Simulation summary

Task: estimate the AM05 result for Cu₂AgCo in No. 25.
Answer: unit cell volume (4 atoms) 50.19 Å³ and volume per atom 12.55 Å³

Q: What does PET-OMAD-S (machine-learned potential) give for InGa2BP4 in Amm2?
A: The unit cell volume (16 atoms) is 304.6 Å³.

Q: What does LDA give for 1T-tantalum(IV) sulfide in No. 164?
A: The unit cell volume is 53.52 Å³, the number of atoms in the cell is 3 and the volume per atom is 17.84 Å³.

Q: What does r²SCAN give for Pt₂CaNaP₂ in No. 26?
A: The unit-cell volume (Z = 2) is 235.2 Å³.